Calculated properties

AgNi4Sn (F-43m) / PET-OMat-S (machine-learned potential) / unit cell volume 324.0 Å³ / number of formula units Z 4
monoclinic Cu5Si (#12) / PET-MAD-S 1.6 (machine-learned potential) / unit cell volume (Z = 2) 138.8 Å³
monoclinic W3MoN4 (#8) / PET-OMAD-S (machine-learned potential) / unit cell volume 160.8 Å³ / number of formula units Z 2
tetragonal La3AuGa2 (#123) / HSE06 / unit cell volume 161.9 Å³ / number of formula units Z 1
cubic Pd12InPb3 (#229) / r2SCAN / unit cell volume (Z = 2) 535.5 Å³
rhombohedral HgAlAsSe (#160) / PBEsol / unit cell volume (hexagonal axes, Z = 3) 305.2 Å³
Sr6Sn2O (P-3m1) / r2SCAN / unit cell volume (Z = 1) 288.3 Å³ / volume per atom 32.03 Å³
monoclinic Fe2O3 (#12) / HSE06 / unit cell volume (20 atoms) 220.4 Å³
B20 OsSi / r2SCAN+rVV10 / unit cell volume 106.9 Å³ / number of atoms in the cell 8
rhombohedral Hg3SnO2F6 (#166) / B3LYP / unit cell volume (hexagonal axes, 36 atoms) 586.1 Å³
tetragonal Hf3S2 (#139) / r2SCAN+D4 / unit cell volume (10 atoms) 186.4 Å³
cubic InBi (#221) / MACE-MPA-0 (machine-learned potential) / unit cell volume 58.83 Å³ / number of formula units Z 1
monoclinic In2Ga2PAs3 (#6) / PBEsol / unit cell volume 196.5 Å³ / number of formula units Z 1 / volume per atom 24.57 Å³
cubic ZnV2Se4 (#227) / PBE / unit cell volume 1201 Å³ / number of atoms in the cell 56
Y2N (P-3m1) / vdW-DF-cx / unit cell volume (3 atoms) 61.83 Å³
orthorhombic MgF2 (#62) / r2SCAN+rVV10 / unit cell volume 135.6 Å³ / number of atoms in the cell 12